DFT results

| formula | symmetry | functional | remark | result |
|---|---|---|---|---|
| C4H9NO2S | P-1 | rVV10 | doubtful: the cell isn't fully relaxed | unit cell volume 292.6 Å³; number of formula units Z 2 |
| Pb3Hg5Se8 | P3m1 | DFT-r2SCAN | - | unit cell volume (16 atoms) 528.5 Å³ |
| Br2CsIn | C2/c | DFT-PBEsol | - | unit cell volume 649.9 Å³; number of atoms in the cell 16 |
| RbHgZnCl5 | C2/c | r2SCAN+rVV10 | - | unit cell volume (Z = 4) 885.4 Å³ |
| CCuMnSc2 | P4/mmm | DFT-r2SCAN | - | unit cell volume 77.65 Å³; number of atoms in the cell 5; volume per atom 15.53 Å³ |
| Pt12Ga3Sb | P4/mmm | DFT-r2SCAN | - | unit cell volume (16 atoms) 245.4 Å³ |
| CoFe4 | C2/m | DFT-PBEsol | - | unit cell volume (Z = 2) 109.7 Å³ |
| ordered InP0.25Sb0.75 | Pmm2 | DFT-r2SCAN | - | unit cell volume (8 atoms) 261.3 Å³ |
| Cr4GeS8 | F-43m | DFT-r2SCAN | - | unit cell volume (52 atoms) 982.8 Å³; volume per atom 18.90 Å³ |
| O32TiZr15 | P1 | r2SCAN0 | - | unit cell volume 527.5 Å³; number of formula units Z 1 |
| Pd2SbTe3 | P-3m1 | DFT-PBEsol | - | unit cell volume (Z = 2) 283.9 Å³ |
| As3Ni4Sn | P-6m2 | DFT-r2SCAN | - | unit cell volume 118.3 Å³; number of atoms in the cell 8 |
| BeTe6Zn5 | P3m1 | DFT-PBEsol | - | unit cell volume 322.2 Å³; number of formula units Z 1 |
| ScTe | P-6m2 | DFT-PBEsol | - | unit cell volume 48.78 Å³; number of atoms in the cell 2 |
| SiO2 | P213 | DFT (LDA) | doubtful | unit cell volume (24 atoms) 346.0 Å³; volume per atom 14.41 Å³ |
| TiV2O6 | Cm | r2SCAN+U | - | unit cell volume (Z = 2) 196.7 Å³ |
| AgGe2La2Pt | P-6m2 | DFT-PBE | - | unit cell volume 141.4 Å³; number of atoms in the cell 6; volume per atom 23.56 Å³ |
| Rb2GeH6 | Fm-3m | DFT-r2SCAN | - | unit cell volume 551.5 Å³; number of formula units Z 4; volume per atom 15.32 Å³ |
| CrMnP2 | P63/mmc | DFT-r2SCAN | doubtful | unit cell volume 101.0 Å³; number of formula units Z 2 |
| Bi2HfS5 | Pnma | r2SCAN+rVV10 | - | unit cell volume 692.5 Å³; number of atoms in the cell 32 |
| TiRhNi2 | I4/mmm | SCAN+rVV10 | - | unit cell volume (8 atoms) 97.64 Å³ |
| Ga2Ti3V3 | Pmm2 | DFT-r2SCAN | - | unit cell volume 121.4 Å³; number of formula units Z 1 |
| TeZn | P3m1 | r2SCAN+SOC | - | unit cell volume (Z = 10) 571.9 Å³; volume per atom 28.60 Å³ |
| MoPd3Ti4 | P4/mmm | r2SCAN+SOC | - | unit cell volume (8 atoms) 125.1 Å³ |